{"formula": "HfIr", "sg": "Pmma", "xc": "PET-OMAD-S (machine-learned potential)", "cell volume V [Å³]": 68.19, "number of atoms in the cell": 4}
{"formula": "wurtzite HgS", "sg": "P63mc", "xc": "Stillinger-Weber (force field)", "unit-cell volume (4 atoms) [Å³]": 100.5, "volume per atom [Å³]": 25.13}
{"formula": "AlB3N4", "sg": "Pmm2", "xc": "SevenNet-0+D3(BJ) (machine-learned potential)", "conventional cell volume (8 atoms) [Å³]": 82.44}
{"formula": "O4TaTi", "sg": "Cmmm", "xc": "r2SCAN+U", "cell volume V (12 atoms) [Å³]": 137.5, "volume per atom [Å³]": 11.46}
{"formula": "As3Ga3InSb", "sg": "Pm", "xc": "HSE", "unit cell volume [Å³]": 205.8, "number of formula units Z": 1}
{"formula": "Ti3Co3Si2Ge", "sg": "P-6", "xc": "MACE-MPA-0 (machine-learned potential)", "unit-cell volume [Å³]": 119.1, "number of atoms in the cell": 9}
{"formula": "Mn3Nd4NiO12", "sg": "P-1", "xc": "r2SCAN+U", "conventional cell volume [Å³]": 234.0, "number of formula units Z": 1}
{"formula": "PdTa2", "sg": "P4/nmm", "xc": "PET-OMat-S (machine-learned potential)", "unit cell volume (6 atoms) [Å³]": 103.3}
{"formula": "B2 RuTa", "sg": "Pm-3m", "xc": "SCAN", "unit cell volume [Å³]": 30.98, "number of formula units Z": 1}
{"formula": "hcp Au", "xc": "HSE", "cell volume V [Å³]": 35.15, "number of atoms in the cell": 2, "volume per atom [Å³]": 17.57}
{"formula": "AsBi3In4", "sg": "P-43m", "xc": "GGA-PBEsol", "conventional cell volume (8 atoms) [Å³]": 282.4, "volume per atom [Å³]": 35.30}
{"formula": "C2LiN4Sc", "sg": "Pbcn", "xc": "r2SCAN+rVV10", "unit-cell volume (Z = 4) [Å³]": 361.9, "volume per atom [Å³]": 11.31}
{"formula": "B10CoTh2", "sg": "Pbam", "xc": "r²SCAN", "unit-cell volume (26 atoms) [Å³]": 262.6}
{"formula": "GaI3La3", "sg": "I4132", "xc": "r2SCAN+rVV10", "conventional cell volume (56 atoms) [Å³]": 2054}
{"formula": "CoNiAl2", "sg": "P21", "xc": "MEAM (force field)", "unit cell volume (8 atoms) [Å³]": 99.71}
{"formula": "BBe2H2KO3", "sg": "R32", "xc": "SevenNet-l3i5 (machine-learned potential)", "unit cell volume (hexagonal axes) [Å³]": 331.9, "number of atoms in the cell": 27}
{"formula": "Hf3S5Te", "sg": "Cm", "xc": "PBE+D3(BJ)", "volume of the conventional unit cell [Å³]": 416.2, "number of formula units Z": 2}
{"formula": "MgMn10N8", "sg": "C2/m", "xc": "r²SCAN", "unit cell volume [Å³]": 392.2, "number of formula units Z": 2}
{"formula": "InGaAlAs3", "sg": "P3m1", "xc": "GGA-PBE", "cell volume [Å³]": 153.7, "number of atoms in the cell": 6}
{"formula": "Mg2O4Ti", "sg": "P-3m1", "xc": "r²SCAN", "unit-cell volume (Z = 2) [Å³]": 158.5, "volume per atom [Å³]": 11.32}
{"formula": "TiGeSi", "sg": "C2/m", "xc": "SevenNet-l3i5 (machine-learned potential)", "remark": "doubtful: it relaxed to a cell whose proportions differ from the given one's by over 8%", "volume of the unit cell (12 atoms) [Å³]": 182.9}
{"formula": "KNbS3", "sg": "R3m", "xc": "r²SCAN", "cell volume V (hexagonal axes) [Å³]": 358.0, "number of atoms in the cell": 15}
{"formula": "C2N3Zr5", "sg": "R-3m", "xc": "GGA-PBE", "unit-cell volume (hexagonal axes) [Å³]": 375.3, "number of formula units Z": 3}
{"formula": "BaHgInPd", "sg": "R3m", "xc": "GGA-PBEsol", "volume of the unit cell (hexagonal axes, Z = 3) [Å³]": 334.0}
{"formula": "BaHfN2", "sg": "P4/nmm", "xc": "r²SCAN", "unit cell volume (Z = 2) [Å³]": 143.5}
{"formula": "LiMnO2", "sg": "Pmmn", "xc": "PBE0", "volume of the conventional unit cell [Å³]": 73.28, "number of formula units Z": 2}
{"formula": "Ge2Si2TiV", "sg": "F222", "xc": "GGA-PBE", "cell volume V (Z = 4) [Å³]": 347.7}
{"formula": "Ge2LaNi2", "sg": "I4/mmm", "xc": "PET-OMat-S (machine-learned potential)", "volume of the unit cell (10 atoms) [Å³]": 175.2, "volume per atom [Å³]": 17.52}
{"formula": "BrLiO2Po", "sg": "P21/m", "xc": "r2SCAN+rVV10", "volume of the unit cell (Z = 2) [Å³]": 183.0}
{"formula": "ordered CuIn0.5Ga0.5O2", "sg": "P-3m1", "xc": "MACE-MPA-0+D3(BJ) (machine-learned potential)", "unit cell volume [Å³]": 101.1, "number of atoms in the cell": 8}
{"formula": "AsB4PSb2", "sg": "Amm2", "xc": "GGA-PBEsol", "unit cell volume [Å³]": 240.4, "number of formula units Z": 2}
{"formula": "P2Se5", "sg": "Fdd2", "xc": "GGA-PBEsol", "unit cell volume [Å³]": 1577, "number of atoms in the cell": 56}